Within r2SCAN meta-GGA, Rb$_3$ZnF$_7$ (P4/mbm, No. 127) is found to have an energy above hull of 34 meV/atom, a cohesive energy of 3.27 eV/atom, a states at Fermi level of 0.72 per eV per atom, an unenhanced Sommerfeld coefficient of 18.7 mJ/(mol K²) and a density of 4.00 g/cm³.

Within r2SCAN meta-GGA, Sc2NiCuC (P4/mmm) is found to have an energy above hull of 106 meV/atom, a cohesive energy of 5.22 eV/atom, a states at Fermi level of 0.61 per eV per atom, an unenhanced Sommerfeld coefficient of 7.20 mJ/(mol K²) and a density of 5.05 g/cm³.

CaMg$_2$Au$_2$ (I4/mmm, No. 139) was studied in r2SCAN meta-GGA, where its energy above hull equals 13 meV/atom, its cohesive energy equals 3.12 eV/atom, its states at Fermi level equals 0.41 per eV per atom, its unenhanced Sommerfeld coefficient equals 4.85 mJ/(mol K²), its density equals 7.21 g/cm³ and its formation energy with spin-orbit coupling equals -0.665 eV/atom.

Within r2SCAN meta-GGA, ScIr$_2$Ga$_3$ (Cmcm, No. 63) is found to have an energy above hull of 92 meV/atom, a cohesive energy of 5.10 eV/atom, a states at Fermi level of 0.35 per eV per atom, an unenhanced Sommerfeld coefficient of 4.98 mJ/(mol K²), a density of 10.68 g/cm³ and a formation energy with spin-orbit coupling of -0.621 eV/atom.